## trigonal Mn2PbO6 (space group P-31m, no. 162)
r²SCAN+U results
largest atomic moment: 2.58 μB
lead of parallel spins over the best other order: 0.0 meV per magnetic atom